r²SCAN+rVV10 predicts that monoclinic Sr2ZnSbAs (space group P21/m) has a volume per atom of 30.6 Å^3/atom.